Simulation summary

When sodium cuprate(III) [Pnma, #62] (temperature: 300) is calculated with DFT-r2SCAN, the Γ_4ph/Γ_total of heat-carrying phonons at room temperature (r2SCAN, BTE) is 12 % and the Λ50 at room temperature (phonon BTE, r2SCAN) is 16.8 nm.

We ran r2SCAN+rVV10 on YbLuCuSe₃ [Cmcm, #63] and found that its volume per atom is 21.8 Å³ per atom.